When CaCoBH [P4/nmm] is calculated with r2SCAN, the density ρ is 3.69 g/cc, the energy above the convex hull of competing phases is 25 meV/atom, the cohesive energy is 4.28 eV per atom and the D(E$_F$) is 0.20 per eV per atom.
When TaPt2 [Cmcm] is calculated with revTPSS, the density ρ is 19.98 g/cc and the D(E$_F$) is 0.43 per eV per atom.
We ran r2SCAN+rVV10 on amorphous Sb$_{20}$Se$_{80}$ (at.%) (remark: a learned potential made the glass) and found that its density ρ is 4.779 g/cc and its energy of formation from the elements is -0.0289 eV per atom.
When TiNb2C2 [R-3m] is calculated with PBEsol, the density ρ is 6.99 g/cc, the energy above the convex hull of competing phases is -5 meV/atom and the D(E$_F$) is 0.26 per eV per atom.
When Ni$_2$PtO$_4$ [Imma, orthorhombic] is calculated with r2SCAN+U, the density ρ is 8.14 g/cc and the energy above the convex hull of competing phases is 42 meV/atom.
When NaSbF$_6$ [Fm$\bar{3}$m, cubic] is calculated with r2SCAN, the density ρ is 2.99 g/cc, the energy above the convex hull of competing phases is 7 meV/atom and the cohesive energy is 3.84 eV per atom.
We ran r2SCAN on Ti$_{18}$O$_{17}$N$_{13}$ [Amm2, orthorhombic] and found that its density ρ is 3.98 g/cc, its energy above the convex hull of competing phases is 53 meV/atom, its cohesive energy is 6.56 eV per atom and its D(E$_F$) is 0.23 per eV per atom.
We ran r2SCAN on Ti$_3$VN$_4$ [P6$_3$/mmc, hexagonal] (no spin) and found that its density ρ is 5.62 g/cc, its cohesive energy is 6.46 eV per atom and its D(E$_F$) is 0.618 per eV per atom.
We ran r2SCAN+rVV10 on Y$_2$GaS [I4$_1$/amd, tetragonal] and found that its density ρ is 5.01 g/cc, its energy above the convex hull of competing phases is 116 meV/atom, its cohesive energy is 5.15 eV per atom and its D(E$_F$) is 0.54 per eV per atom.
When NiTcO3 [R3c] is calculated with r2SCAN+U, the density ρ is 6.51 g/cc and the energy above the convex hull of competing phases is 33 meV/atom.
We ran r2SCAN+rVV10 on PNO$_5$ [Cc, monoclinic] and found that its density ρ is 2.24 g/cc, its energy above the convex hull of competing phases is 45 meV/atom and its cohesive energy is 4.37 eV per atom.
We ran PBEsol on L12 FeNi$_3$ and found that its density ρ is 9.086 g/cc, its mean nearest-neighbor separation is 2.465 angstrom, its cell length a is 3.487 angstrom, its mean separation ⟨d⟩ between nickel and its 12 closest neighbors is 2.465 angstrom and its mean separation ⟨d⟩ between iron and its 12 closest neighbors is 2.465 angstrom. Experiment gives FeNi3 (Pm-3m) a = 3.54 Å (L1_2).
When amorphous (ZnO)$_{0.19}$(TeO$_2$)$_{0.81}$ is calculated with r2SCAN+rVV10 (remark: a learned potential made the glass), the density ρ is 5.54 g/cc.
We ran r2SCAN on FeRuP$_2$ [P2$_1$/m, monoclinic] and found that its density ρ is 7.31 g/cc.
When amorphous Si61La30B9 oxide is calculated with r2SCAN+rVV10 (remark: a learned potential made the glass), the density ρ is 3.73 g/cc.
When CaLu$_2$ZrSeS$_5$ [Cm, monoclinic] is calculated with r2SCAN, the density ρ is 4.72 g/cc, the energy above the convex hull of competing phases is 3 meV/atom and the cohesive energy is 5.54 eV per atom.